{"formula": "GeS4Zn2", "sg": "I-42m", "xc": "HSEsol", "unit cell volume [Å³]": 291.1, "number of atoms in the cell": 14, "volume per atom [Å³]": 20.79}
{"formula": "BaPtSi2Sn", "sg": "I4mm", "xc": "SevenNet-0 (machine-learned potential)", "cell volume V (10 atoms) [Å³]": 232.7, "volume per atom [Å³]": 23.27}
{"formula": "Sr4Sn2TeSe5", "sg": "C2/m", "xc": "MACE-MPA-0 (machine-learned potential)", "conventional cell volume [Å³]": 758.1, "number of atoms in the cell": 24}
{"formula": "Mo3Te4", "sg": "R-3", "xc": "r2SCAN+D3(BJ)-ATM", "unit cell volume (hexagonal axes) [Å³]": 1080, "number of formula units Z": 6}
{"formula": "Ag3Mn3O4", "sg": "R-3m", "xc": "PET-OMat-S (machine-learned potential)", "remark": "not the ground state", "cell volume V (hexagonal axes) [Å³]": 559.1, "number of atoms in the cell": 30}
{"formula": "TaRe3Co8B4", "sg": "Pm", "xc": "DFT (r2SCAN)", "unit-cell volume [Å³]": 161.1, "number of atoms in the cell": 16}
{"formula": "dibarium nitride (Ba2N)", "sg": "R-3m", "xc": "DFT (PBE)", "cell volume V (hexagonal axes) [Å³]": 319.5, "number of atoms in the cell": 9, "volume per atom [Å³]": 35.50}
{"formula": "ordered Ba0.125Sr0.875CrO4", "sg": "P1", "xc": "DFT (r2SCAN)", "volume of the conventional unit cell (48 atoms) [Å³]": 698.9}
{"formula": "Li4S4Zr", "sg": "I-42m", "xc": "DFT (r2SCAN)", "unit cell volume (Z = 2) [Å³]": 397.1}
{"formula": "wurtzite InSb", "sg": "P63mc", "xc": "AM05", "unit cell volume (4 atoms) [Å³]": 139.6}
{"formula": "L10 FeNi", "xc": "DFT (PBEsol)", "volume of the unit cell (Z = 1) [Å³]": 21.52, "volume per atom [Å³]": 10.76}
{"formula": "rock-salt InN", "sg": "Fm-3m", "xc": "vdW-DF3-opt2", "conventional cell volume (Z = 4) [Å³]": 102.0}
{"formula": "alpha-NiS", "sg": "P63/mmc", "xc": "PET-OMat-S (machine-learned potential)", "unit cell volume (4 atoms) [Å³]": 53.32}
{"formula": "Mn4NaO8", "sg": "P2", "xc": "r2SCAN+U", "unit cell volume (Z = 4) [Å³]": 546.0}
{"formula": "MgIn2SnAs4", "sg": "Fmm2", "xc": "DFT (r2SCAN)", "cell volume V (Z = 4) [Å³]": 897.6}
{"formula": "Pb2S3Sn", "sg": "Pmmn", "xc": "DFT (PBEsol)", "volume of the unit cell (Z = 2) [Å³]": 300.7}
{"formula": "In3Ir2Mg3Rh", "sg": "P-62m", "xc": "hybrid DFT (HSE06)", "cell volume V (9 atoms) [Å³]": 156.6, "volume per atom [Å³]": 17.40}
{"formula": "Ga3Lu2N3Zr4", "sg": "Cmcm", "xc": "DFT (r2SCAN)", "cell volume [Å³]": 798.7, "number of atoms in the cell": 48}
{"formula": "Cr2Ta", "sg": "P63/mmc", "xc": "DFT (r2SCAN)", "unit cell volume (12 atoms) [Å³]": 164.1, "volume per atom [Å³]": 13.68}
{"formula": "strontium stannate (SrSnO3)", "sg": "Imma", "xc": "MACE-MPA-0+D3(BJ) (machine-learned potential)", "unit cell volume [Å³]": 269.5, "number of atoms in the cell": 20}
{"formula": "Co2AsTe2", "sg": "P63/mmc", "xc": "rVV10", "conventional cell volume [Å³]": 199.9, "number of formula units Z": 2, "volume per atom [Å³]": 19.99}
{"formula": "Ti3Ga", "sg": "Pm-3n", "xc": "mBEEF", "unit cell volume (Z = 2) [Å³]": 129.5}
{"formula": "VB4", "sg": "Pnnm", "xc": "DFT (r2SCAN)", "unit cell volume [Å³]": 78.20, "number of atoms in the cell": 10, "volume per atom [Å³]": 7.820}
{"formula": "chalcopyrite silver aluminum disulfide", "sg": "I-42d", "xc": "PW91", "unit-cell volume [Å³]": 351.0, "number of atoms in the cell": 16}